Computed values

Ru4SiGe (Pmc21) by PBEsol -> unit cell volume 158.7 Å³, number of atoms in the cell 12
ordered Ta0.75Nb0.25C (Cmmm) by r2SCAN -> unit-cell volume (16 atoms) 178.4 Å³, volume per atom 11.15 Å³
LaLuNi2Sn (Cmmm) by PET-OMat-S (machine-learned potential) -> unit cell volume (Z = 4) 411.7 Å³
IrSi2 (Fm-3m) by r2SCAN -> unit cell volume (Z = 4) 182.9 Å³
cubic perovskite RbNbO3 by MACE-MPA-0 (machine-learned potential) -> conventional cell volume 69.01 Å³, number of atoms in the cell 5, volume per atom 13.80 Å³
Ag6Al (C2/m) by MACE-MPA-0 (machine-learned potential) -> unit cell volume 245.9 Å³, number of formula units Z 2
ZnO (P42/mnm) by LDA -> unit cell volume 95.08 Å³, number of formula units Z 4, volume per atom 11.88 Å³
CuBeF4 (P21/c) by r2SCAN+rVV10 -> cell volume 267.8 Å³, number of formula units Z 4